BaY2PtO5 (P4/mbm) / DFT (r2SCAN) / unit-cell volume: 252.0 Å³ / number of formula units Z: 2
Li6BiAs (P4/mmm) / DFT (r2SCAN) / unit-cell volume: 132.8 Å³ / number of atoms in the cell: 8
FePd5 (Cmmm) / DFT (PBEsol) / unit-cell volume: 170.3 Å³ / number of formula units Z: 2
diamond-cubic Ge / r2SCAN+rVV10 / unit-cell volume: 182.1 Å³ / number of atoms in the cell: 8
SiSn (Pmma) / WC / unit-cell volume: 108.8 Å³ / number of formula units Z: 2 / volume per atom: 27.21 Å³
CrAl35As18P18 (Pm) / r2SCANh / unit-cell volume (Z = 1): 1554 Å³
InGaNSb (R3m) / PET-OMat-S (machine-learned potential) / unit-cell volume (hexagonal axes): 268.9 Å³ / number of atoms in the cell: 12 / volume per atom: 22.41 Å³
Ba3Nb2O8 (C2) / DFT (r2SCAN) / unit-cell volume: 452.9 Å³ / number of atoms in the cell: 26
LiSr7Cu16O24 (Pmm2) / r2SCAN+U / unit-cell volume: 629.8 Å³ / number of atoms in the cell: 48 / volume per atom: 13.12 Å³
YZr4N5 (I4/m) / DFT (r2SCAN) / unit-cell volume (20 atoms): 249.4 Å³
Ru2B3 (P6_3/mmc) / DFT (r2SCAN) / unit-cell volume: 93.60 Å³ / number of atoms in the cell: 10
cubic inverse perovskite Ca3GeO / DFT (PBEsol) / unit-cell volume (5 atoms): 102.5 Å³
In5Ga2Sb7 (I-4m2) / DFT (PBEsol) / unit-cell volume: 919.7 Å³ / number of atoms in the cell: 28
CsKNa2TeSe (Pm) / MACE-MPA-0 (machine-learned potential) / unit-cell volume: 423.4 Å³ / number of formula units Z: 2 / volume per atom: 35.28 Å³
Mg3HgTe2Se2 (Cmm2) / DFT (r2SCAN) / unit-cell volume: 486.6 Å³ / number of atoms in the cell: 16
YInSc2Al2N6 (Cm) / hybrid DFT (HSE06) / unit-cell volume (Z = 2): 265.2 Å³